Computed values

CaZrF6 (calcium hexafluorozirconate) (No. 67) | r²SCAN | ρ: 3.98 g cm⁻³ | cohesive energy of the solid: 5.76 eV per atom
Co4Fe2ZrP4 (No. 38) | r²SCAN | ρ: 7.47 g cm⁻³ | cohesive energy of the solid: 4.95 eV per atom | total density of states (TDOS) at EF: 0.50 per eV per atom
TaDyN2 (No. 194) | r²SCAN | ρ: 12.81 g cm⁻³ | signed distance to the hull of all other phases (positive above): 14 meV atom⁻¹ | total density of states (TDOS) at EF: 0.02 per eV per atom
LiCdVO4 (lithium cadmium vanadate) (No. 63) | r²SCAN | ρ: 4.53 g cm⁻³ | signed distance to the hull of all other phases (positive above): -10 meV atom⁻¹ | cohesive energy of the solid: 4.91 eV per atom